Simulation summary

Q: What does r²SCAN+rVV10 give for tetragonal Mg5Te4S in I-4m2, #119?
A: The cell volume (20 atoms) is 617.2 Å³.

Task: estimate the MACE-MPA-0 (machine-learned potential) result for Y3As2P in Immm.
Answer: cell volume (12 atoms) 290.4 Å³

Task: estimate the optB88-vdW result for monoclinic MgPb2I6 in C2/m, #12.
Answer: cell volume 743.0 Å³, number of atoms in the cell 18 and volume per atom 41.28 Å³

Q: What does r2SCAN give for tetragonal Fe5B2Si in I4/mcm, #140?
A: The cell volume (32 atoms) is 316.0 Å³.

Q: What does PBE give for tetragonal VMoSe5 in I4mm, #107?
A: The cell volume is 506.0 Å³ and the number of formula units Z is 2.

Task: estimate the r2SCAN result for tetragonal LaIrAuGa2 in P4/nmm, #129.
Answer: cell volume (Z = 2) 199.4 Å³

Q: What does PET-OMAD-S (machine-learned potential) give for TiP-type HfAs in P63/mmc?
A: The cell volume (Z = 4) is 154.5 Å³.

Task: estimate the PBE result for trigonal SrYb2F6 in P-3m1, #164.
Answer: cell volume (9 atoms) 140.1 Å³